Calculated properties

[AM05] Y₂ScAlO₆ (#187): cell volume = 126.3 Å³, number of formula units Z = 1, volume per atom = 12.63 Å³
[DFT-PBEsol] Cu₃Al₃SeS₅ (#157): conventional cell volume (12 atoms) = 224.8 Å³
[DFT-PBE] ZnPtSe₂ (#164): unit cell volume (Z = 1) = 78.94 Å³
[r2SCAN+U] LuCrO₄ (#141): volume of the unit cell = 302.6 Å³, number of atoms in the cell = 24, volume per atom = 12.61 Å³
[DFT (r2SCAN)] Tm₄RhHg₂Zn (#139): volume of the unit cell = 352.8 Å³, number of atoms in the cell = 16
[MACE-MPA-0 (machine-learned potential)] LaMnCo (#74): volume of the unit cell = 213.4 Å³, number of atoms in the cell = 12
[DFT (r2SCAN)] Zr₂BS MAX phase: unit cell volume (Z = 2) = 132.2 Å³
[DFT (LDA)] Ba₄SiGeO₈ (#6): unit-cell volume = 231.2 Å³, number of formula units Z = 1
[r2SCAN+rVV10] Ba₄₀NbGeBi₁₄O₁₆ (#139): unit cell volume (Z = 2) = 4869 Å³
[DFT (r2SCAN)] Cu₂MgSnSTe₃ (#8): unit cell volume (16 atoms) = 437.4 Å³
[PET-OMat-S (machine-learned potential)] zinc-blende AlAs: unit cell volume (Z = 4) = 188.4 Å³
[DFT (r2SCAN)] Sr2IrO3 (Immm): volume of the unit cell (12 atoms) = 181.7 Å³